[HSE06+D3] tetragonal CHN, at 1.5 GPa: calculated smallest direct gap = 8.295 eV